CsAg5Bi2 (P3m1) by HSE03 => conventional cell volume (8 atoms) 234.2 Å³
MoO2F2 (Cc) by r2SCAN meta-GGA => conventional cell volume 916.2 Å³, number of atoms in the cell 60